DFT results

HSE06 predicts that Cs₃LiMn₂Br₉ [P3̄m1] has a calculated spin-resolved band gap (one channel) of 4.41 eV.
HSE06 predicts that Ba2LaFe2O7 [I4/mmm] has a calculated spin-resolved band gap (one channel) of 2.79 eV.
HSE06 predicts that Ni3RhO6 [R-3] has a calculated spin-resolved band gap (one channel) of 4.14 eV.